Simulation summary

BEEF-vdW gives trigonal CuSc2AlO5 in P3m1, trigonal (remark: doubtful: it relaxed to a cell whose proportions differ from the given one's by over 8%) a unit cell volume (Z = 1) of 114.4 Å³.